Simulation summary

| Crystal | Symmetry | Theory | Result |
|---|---|---|---|
| A15 AuZr3 | - | DFT (PBEsol) | unit cell volume 161.8 Å³; number of atoms in the cell 8 |
| HfNb2N2 | R-3m | DFT (PBE) | cell volume (hexagonal axes, Z = 3) 194.7 Å³ |
| As4B8BiSb3 | I-4m2 | PET-OMat-S (machine-learned potential) | unit-cell volume 525.9 Å³; number of formula units Z 2 |
| NdPrS4Tl2 | P2/m | r²SCAN+rVV10 | conventional cell volume 223.0 Å³; number of formula units Z 1 |
| MoTa2Ti | Fm-3m | DFT (PBEsol) | volume of the unit cell (16 atoms) 264.9 Å³ |
| CuO4Ru | Pnc2 | r2SCAN meta-GGA | unit cell volume (12 atoms) 119.8 Å³ |
| AgCaCuY | F-43m | MACE-MPA-0 (machine-learned potential) | cell volume (Z = 4) 373.2 Å³ |
| ClLu3O4 | R-3m | r2SCAN meta-GGA | conventional cell volume (hexagonal axes, 24 atoms) 359.3 Å³; volume per atom 14.97 Å³ |